Computed values

Cu2HgSI2 [Cmc21, No. 36] by HSEsol => calculated band gap E_g 1.83 eV
wurtzite LiF [P63mc, No. 186] by HSE06 hybrid DFT => calculated band gap E_g 9.96 eV; vs experimental value: LiF (Fm-3m): band gap = 14.2 eV